Task: estimate the r²SCAN result for BaPt4As6 (space group C2/c).
Answer: C_V,m at 50 K 79 J/(mol K), C_V,m at 100 K 173 J/(mol K), C_V,m at 200 K 240 J/(mol K), C_V,m at 298 K 257 J/(mol K), C_V,m at 600 K 271 J/(mol K) and C_V,m at 1000 K 273 J/(mol K)

Task: estimate the r²SCAN result for monoclinic MgAlO(PO4) (space group No. 14).
Answer: C_V,m at 50 K 12.0 J/(mol K), C_V,m at 100 K 42.4 J/(mol K), C_V,m at 200 K 92.8 J/(mol K), C_V,m at 298 K 125.6 J/(mol K), C_V,m at 600 K 171.2 J/(mol K) and C_V,m at 1000 K 188.0 J/(mol K)

Q: What does r²SCAN give for tetragonal lithium ytterbium fluoride (LiYbF4)?
A: The C_V,m at 50 K is 19.2 J/(mol K), the C_V,m at 100 K is 54.0 J/(mol K), the C_V,m at 200 K is 103.8 J/(mol K), the C_V,m at 298 K is 125.4 J/(mol K), the C_V,m at 600 K is 142.8 J/(mol K) and the C_V,m at 1000 K is 147.0 J/(mol K).

Q: What does r2SCAN+rVV10 give for tetragonal LiAlTe2 (lithium aluminum telluride) (space group No. 122)?
A: The C_V,m at 50 K is 34.0 J/(mol K), the C_V,m at 100 K is 56.0 J/(mol K), the C_V,m at 200 K is 81.6 J/(mol K), the C_V,m at 298 K is 90.4 J/(mol K), the C_V,m at 600 K is 97.2 J/(mol K) and the C_V,m at 1000 K is 98.8 J/(mol K).

Q: What does r²SCAN give for tetragonal DyBi2O4Br (space group No. 123)?
A: The C_V,m at 50 K is 52.8 J/(mol K), the C_V,m at 100 K is 96.8 J/(mol K), the C_V,m at 200 K is 148.0 J/(mol K), the C_V,m at 298 K is 171.2 J/(mol K), the C_V,m at 600 K is 191.2 J/(mol K) and the C_V,m at 1000 K is 196.8 J/(mol K).

Q: What does r²SCAN give for cubic Ga4As3N (space group No. 215)?
A: The C_V,m at 50 K is 45.6 J/(mol K), the C_V,m at 100 K is 103.2 J/(mol K), the C_V,m at 200 K is 160.0 J/(mol K), the C_V,m at 298 K is 179.2 J/(mol K), the C_V,m at 600 K is 193.6 J/(mol K) and the C_V,m at 1000 K is 197.6 J/(mol K).

Task: estimate the r2SCAN+U result for orthorhombic MgCoSiO4 (space group No. 62).
Answer: C_V,m at 50 K 9.8 J/(mol K), C_V,m at 100 K 39.9 J/(mol K), C_V,m at 200 K 91.0 J/(mol K), C_V,m at 298 K 120.4 J/(mol K), C_V,m at 600 K 155.4 J/(mol K) and C_V,m at 1000 K 167.3 J/(mol K)

Task: estimate the r2SCAN+rVV10 result for tetragonal Ba2Ca2BiPO (space group No. 107).
Answer: C_V,m at 50 K 65.1 J/(mol K), C_V,m at 100 K 116.9 J/(mol K), C_V,m at 200 K 154.0 J/(mol K), C_V,m at 298 K 164.5 J/(mol K), C_V,m at 600 K 172.2 J/(mol K) and C_V,m at 1000 K 173.6 J/(mol K)

Task: estimate the r2SCAN+U result for tetragonal FeRuO4 (space group No. 109).
Answer: C_V,m at 50 K 10.2 J/(mol K), C_V,m at 100 K 38.4 J/(mol K), C_V,m at 200 K 85.8 J/(mol K), C_V,m at 298 K 111.6 J/(mol K), C_V,m at 600 K 138.0 J/(mol K) and C_V,m at 1000 K 145.2 J/(mol K)

Q: What does r2SCAN+rVV10 give for plumboselite (Pb3O2(SeO3)) (space group Cmc21)?
A: The C_V,m at 50 K is 68.4 J/(mol K), the C_V,m at 100 K is 113.4 J/(mol K), the C_V,m at 200 K is 162.9 J/(mol K), the C_V,m at 298 K is 187.2 J/(mol K), the C_V,m at 600 K is 212.4 J/(mol K) and the C_V,m at 1000 K is 219.6 J/(mol K).

Task: estimate the r²SCAN result for rhombohedral YWN3 (space group No. 161).
Answer: C_V,m at 50 K 16.5 J/(mol K), C_V,m at 100 K 41.5 J/(mol K), C_V,m at 200 K 74.5 J/(mol K), C_V,m at 298 K 93.0 J/(mol K), C_V,m at 600 K 114.0 J/(mol K) and C_V,m at 1000 K 120.5 J/(mol K)

Task: estimate the r²SCAN result for ZnGaON (space group Pmc21).
Answer: C_V,m at 50 K 11.6 J/(mol K), C_V,m at 100 K 32.0 J/(mol K), C_V,m at 200 K 59.6 J/(mol K), C_V,m at 298 K 75.2 J/(mol K), C_V,m at 600 K 92.0 J/(mol K) and C_V,m at 1000 K 96.8 J/(mol K)